Computed values

crystal & symmetry & system & functional & remark & surface energy σ [J/m2] \\
\hline
intermetallic NbNiAl & Imma & (101) surface & r2SCAN & - & 2.53 \\
calcium lanthanum molybdenum oxide (CaLa₂MoO₆) & P2₁/c & (010) surface, O termination above O and LaO & r²SCAN+U & - & 1.09 \\
intermetallic YMnCo₄ & I4̄m2 & (101) surface & r2SCAN & - & 1.93 \\
InAl8 & I4/mmm & (001) surface, 8.0 Å film & PET-OMat-S (machine-learned potential) & - & 0.74 \\
yttrium molybdenum oxide (YMoO₄) & C2/c & (111̄) surface, half a layer of O termination above Mo & r²SCAN+U & - & 1.13 \\
intermetallic RbHg₂In₄ & Cmmm & (130) surface & r²SCAN+rVV10 & - & 0.53 \\
antimony tetroxide (SbO₂) & C2 & (130) surface & r2SCAN & may be polar & 0.45 \\
rutile germanium dioxide & - & (110) surface & r²SCAN+rVV10 & - & 1.47 \\
Ni2AgSn & Ama2 & (100) surface, 4.4 Å film & HSE06 & doubtful: it includes the strain energy of another functional's geometry & 0.97 \\
nickel iron osmium oxide (Ni₂FeOsO₆) & R3 & (0001) surface & r²SCAN+U & - & 1.23 \\
intermetallic Cu₆Al₅ & Cmm2 & (100) surface & r2SCAN & - & 1.37 \\
intermetallic Gd₃Ni₈Sn₄ & P6₃mc & (101̄0) surface & r2SCAN & - & 1.40 \\
intermetallic Co₂Pt₃Cu & P4/mmm & (101) surface, film thickness 5.2 Å & HSE06 & doubtful: it includes the strain energy of another functional's geometry & 1.86 \\
intermetallic Fe₂Co & P3̄m1 & (101̄0) surface, film thickness 3.4 Å & SevenNet-l3i5 (machine-learned potential) & doubtful & 2.28 \\
cobalt germanide (Co₅Ge) & C2/m & (001) surface & r2SCAN & - & 1.02 \\
ordered Zr₀.₂₅Ti₀.₇₅ & Pmmn & (010) surface & r2SCAN & - & 2.00 \\
Nb2RuB2 & P4/mnc & (100) surface, ending in half a plane of Ru over 2 B & r2SCAN & - & 3.15 \\
intermetallic SrIrCuZn & R3m & (112̄0) surface, film thickness 8.6 Å & HSE06 & doubtful: it includes the strain energy of another functional's geometry & 1.03 \\
thorium zirconium carbide (Th₃ZrC₄) & R3̄m & (011̄5) surface & r2SCAN & - & 1.12 \\
Li₂PbSiTe₄ & I4̄2m & (100) surface & r²SCAN+rVV10 & - & 0.35 \\
lambda-tantalum pentoxide & Pbam & (120) surface & r2SCAN & - & 0.94 \\
cesium actinium oxide (CsAcO₂) & R3̄m & (0001) surface & r²SCAN+rVV10 & may be polar & 1.34 \\
silver gold oxide (AgAuO₂) & P2₁/c & (110) surface & r2SCAN & - & 1.03 \\
Sc₇Ge₂Te₂ & Imm2 & (011) surface & r2SCAN & - & 0.88 \\
intermetallic Ni₂AgCuIn₂ & P3m1 & (112̄0) surface, film thickness 8.7 Å & MACE-MPA-0 (machine-learned potential) & - & 0.81 \\
NbNi6Al & Pm-3m & (100) surface, no spin & r2SCAN & - & 2.57 \\
tetragonal trinickel phosphide & - & (110) surface, spin polarisation off & r2SCAN & - & 1.44 \\
iron bismuth fluoride (FeBi₂F₈) & C2/m & (001) surface, film thickness 8.8 Å & r2SCAN & - & 0.35 \\
zirconium dodecaboride (ZrB₁₂) & Fm3̄m & (331) surface & r2SCAN & - & 2.87 \\
Ra2AuO3 & Immm & (100) surface, 7.7 Å film & r2SCAN & - & 0.82 \\
MgZnS2 & I-42d & (110) surface, 7.8 Å film & r2SCAN & - & 0.60 \\
vanadium aluminum carbide (V₃Al₂C) & P4₁32 & (100) surface, half a layer of VC termination above Al & r2SCAN & - & 2.72 \\